First-principles data

## LaPdAuSn<sub>2</sub> (space group No. 11)
r²SCAN results
perceptual lightness L*: 77
CIELAB a*: 1
yellowness (b*): 6
CIELAB chroma C*: 6

## RhGa<sub>2</sub>Ge (space group No. 63)
r²SCAN results
perceptual lightness L*: 80
CIELAB a*: 2
yellowness (b*): 0.00
CIELAB chroma C*: 2

## Ca8Pd3Au2 (space group Cmmm)
r²SCAN results
perceptual lightness L*: 86
CIELAB a*: -1
yellowness (b*): 6
CIELAB chroma C*: 6

## ScHfZn<sub>4</sub> (space group No. 47)
r²SCAN results
perceptual lightness L*: 75
CIELAB a*: 4
yellowness (b*): 7
CIELAB chroma C*: 8